DFT results

crystal & symmetry & case & functional & τ$_{ideal}$ [GPa] & shear strain corresponding to the ideal shear strength [%] \\
\hline
LaPrAl2O6 & I-42m & plane: (0 0 1), along: 40 1 0 & DFT-r2SCAN & 28.9 & 21 \\